Computed values

DFT-HSE06 predicts that orthorhombic ordered RuIn0.5Ga2Al0.5 (space group Pnnm) has a theoretical minimum vertical gap between the valence and conduction bands of 0.81 eV.